At the DFT (r2SCAN) level, FePdPtCu (I-4m2) shows a magnetization of 0.86 T and a spin polarization at the Fermi level of -43 %.